compound & symmetry & case & theory & δ(Os) relative to the ¹⁸⁹Ir source [mm/s] \\
\hline
monoclinic K$_4$OsO$_4$ & C2/m & 189Os Mössbauer parameters & DFT-r2SCAN & -2.06 \\
TbOsGa3 & Pm-3m & 189Os Mössbauer spectrum & DFT-r2SCAN & 0.38 \\
monoclinic CsLiOsH$_6$ & Cm & 189Os Mössbauer parameters & DFT-r2SCAN & 0.34 \\
monoclinic Li$_4$AlOsO$_6$ & C2 & 189Os Mössbauer parameters & DFT-r2SCAN & -0.19 \\
Cs5OsO6 & C2/m & 189Os Mössbauer spectrum & DFT-r2SCAN & -1.61 \\
orthorhombic Pa$_4$OsRh$_3$ & Pmm2 & 189Os Mössbauer parameters & DFT-r2SCAN & -2.71 \\
HoOsB2 & Pnma & 189Os Mössbauer spectrum & DFT-r2SCAN & -0.05 \\
RbLiOsCl6 & P312 & 189Os Mössbauer spectrum & r2SCAN+rVV10 & 1.00 \\